DFT-r2SCAN predicts that CuAg4Ga4 (I4/mmm, no. 139) has a mean Cu Bader volume of 13.4 Å^3, a mean Ag Bader volume of 17.3 Å^3 and a mean Ga Bader volume of 15.9 Å^3.

r2SCAN+rVV10 predicts that K2LiTlSb2 (Ibam) has a mean K Bader volume of 24.0 Å^3, a mean Li Bader volume of 4.3 Å^3, a mean Tl Bader volume of 28.9 Å^3 and a mean Sb Bader volume of 55.4 Å^3.

DFT-r2SCAN gives Ta5CrMn4 (P4/mmm, no. 123) a mean Ta Bader volume of 14.8 Å^3, a mean Cr Bader volume of 13.1 Å^3 and a mean Mn Bader volume of 13.8 Å^3.

DFT-r2SCAN gives Os2As3P (Pm, no. 6) a mean Os Bader volume of 16.7 Å^3, a mean As Bader volume of 16.7 Å^3 and a mean P Bader volume of 15.3 Å^3.

r2SCAN+rVV10 gives C7H7Cl2NO2S (P-1, no. 2) a mean C Bader volume of 10.0 Å^3, a mean H Bader volume of 5.6 Å^3, a mean O Bader volume of 18.6 Å^3, a mean N Bader volume of 13.2 Å^3, a mean S Bader volume of 5.7 Å^3 and a mean Cl Bader volume of 28.9 Å^3.

r2SCAN+rVV10 predicts that Ba2Sr4As3F2 (I4/mmm) has a mean Ba Bader volume of 31.6 Å^3, a mean Sr Bader volume of 19.4 Å^3, a mean As Bader volume of 46.6 Å^3 and a mean F Bader volume of 14.6 Å^3.

DFT-r2SCAN gives SrCo3P2 (C2/m, no. 12) a mean Sr Bader volume of 17.9 Å^3, a mean Co Bader volume of 11.6 Å^3 and a mean P Bader volume of 18.6 Å^3.

r2SCAN+rVV10 gives PaSe2I2 (C2/m, no. 12) a mean Pa Bader volume of 20.9 Å^3, a mean Se Bader volume of 33.1 Å^3 and a mean I Bader volume of 45.1 Å^3.

DFT-r2SCAN gives YNiGa4 (Cmcm) a mean Y Bader volume of 15.5 Å^3, a mean Ni Bader volume of 14.7 Å^3 and a mean Ga Bader volume of 17.7 Å^3.

DFT-r2SCAN predicts that MnScInS3 (Pnma, no. 62) has a mean Mn Bader volume of 12.8 Å^3, a mean Sc Bader volume of 10.2 Å^3, a mean In Bader volume of 24.2 Å^3 and a mean S Bader volume of 26.7 Å^3.

DFT-r2SCAN gives BiAm3Ru4O14 (R-3m) a mean Bi Bader volume of 16.6 Å^3, a mean Am Bader volume of 16.6 Å^3, a mean Ru Bader volume of 11.3 Å^3 and a mean O Bader volume of 11.6 Å^3.

r2SCAN+rVV10 gives C16H10Cu3N7S3 (P1, no. 1) a mean Cu Bader volume of 13.8 Å^3, a mean C Bader volume of 10.5 Å^3, a mean N Bader volume of 16.2 Å^3, a mean H Bader volume of 6.3 Å^3 and a mean S Bader volume of 24.0 Å^3.

DFT-r2SCAN gives MgF2 (Imma, no. 74) a mean Mg Bader volume of 4.9 Å^3 and a mean F Bader volume of 18.4 Å^3.

DFT-r2SCAN predicts that K3InO3 (P-1) has a mean K Bader volume of 21.0 Å^3, a mean In Bader volume of 17.8 Å^3 and a mean O Bader volume of 19.9 Å^3.

DFT-r2SCAN predicts that Ca2PdPt3Ge4 (P-4m2, no. 115) has a mean Ca Bader volume of 13.7 Å^3, a mean Pd Bader volume of 19.9 Å^3, a mean Pt Bader volume of 24.8 Å^3 and a mean Ge Bader volume of 16.5 Å^3.

r2SCAN+rVV10 predicts that C12H17N3O7 (P-1, no. 2) has a mean C Bader volume of 8.5 Å^3, a mean H Bader volume of 4.2 Å^3, a mean O Bader volume of 17.8 Å^3 and a mean N Bader volume of 12.4 Å^3.

r2SCAN+U predicts that PbGa2UBr8 (P2/m, no. 10) has a mean Pb Bader volume of 26.3 Å^3, a mean Ga Bader volume of 25.4 Å^3, a mean U Bader volume of 20.6 Å^3 and a mean Br Bader volume of 41.6 Å^3.

r2SCAN+rVV10 gives LaAg2SnSe4 (P2/m, no. 10) a mean Ag Bader volume of 19.7 Å^3, a mean La Bader volume of 21.4 Å^3, a mean Sn Bader volume of 20.9 Å^3 and a mean Se Bader volume of 28.2 Å^3.

DFT-r2SCAN predicts that LaB12H12 (P31c) has a mean La Bader volume of 23.4 Å^3, a mean B Bader volume of 6.6 Å^3 and a mean H Bader volume of 10.5 Å^3.

DFT-r2SCAN gives NbFeCoIn (F-43m, no. 216) a mean Nb Bader volume of 14.8 Å^3, a mean Fe Bader volume of 13.9 Å^3, a mean Co Bader volume of 14.0 Å^3 and a mean In Bader volume of 16.6 Å^3.

r2SCAN+rVV10 predicts that C12H8Br2CuN2O5 (P-1, no. 2) has a mean N Bader volume of 12.3 Å^3, a mean H Bader volume of 4.7 Å^3, a mean Cu Bader volume of 10.7 Å^3, a mean C Bader volume of 9.0 Å^3, a mean O Bader volume of 17.0 Å^3 and a mean Br Bader volume of 32.7 Å^3.

DFT-r2SCAN predicts that SrGa2Al4 (Cmmm) has a mean Sr Bader volume of 19.1 Å^3, a mean Ga Bader volume of 27.6 Å^3 and a mean Al Bader volume of 16.0 Å^3.

DFT-r2SCAN predicts that BaRuV2O8 (P-3) has a mean Ba Bader volume of 24.3 Å^3, a mean Ru Bader volume of 10.4 Å^3, a mean V Bader volume of 7.8 Å^3 and a mean O Bader volume of 16.0 Å^3.

DFT-r2SCAN gives CoNiSi4 (R-3m, no. 166) a mean Co Bader volume of 13.2 Å^3, a mean Ni Bader volume of 13.5 Å^3 and a mean Si Bader volume of 12.3 Å^3.

r2SCAN+rVV10 gives C (Fmmm, no. 69) a mean C Bader volume of 8.8 Å^3.

r2SCAN+rVV10 gives Ba3Ni (Cmcm, no. 63) a mean Ba Bader volume of 44.4 Å^3 and a mean Ni Bader volume of 38.2 Å^3.

DFT-r2SCAN gives Y4AsS2 (C2/m) a mean Y Bader volume of 20.6 Å^3, a mean As Bader volume of 35.2 Å^3 and a mean S Bader volume of 28.0 Å^3.

DFT-r2SCAN gives Tb(IO3)3 (P21/c, no. 14) a mean Tb Bader volume of 13.6 Å^3, a mean I Bader volume of 16.4 Å^3 and a mean O Bader volume of 15.0 Å^3.

DFT-r2SCAN gives monoclinic Gd2O3 a mean Gd Bader volume of 14.6 Å^3 and a mean O Bader volume of 14.3 Å^3.

r2SCAN+U gives VP4O12 (Pbcn) a mean V Bader volume of 6.8 Å^3, a mean P Bader volume of 2.9 Å^3 and a mean O Bader volume of 16.8 Å^3.

r2SCAN+U gives CuCd2V2O8 (P-1, no. 2) a mean Cu Bader volume of 11.9 Å^3, a mean Cd Bader volume of 14.6 Å^3, a mean V Bader volume of 7.2 Å^3 and a mean O Bader volume of 14.3 Å^3.

DFT-r2SCAN gives Nb2Ga3Ge (C2/m, no. 12) a mean Nb Bader volume of 15.7 Å^3, a mean Ga Bader volume of 17.5 Å^3 and a mean Ge Bader volume of 18.2 Å^3.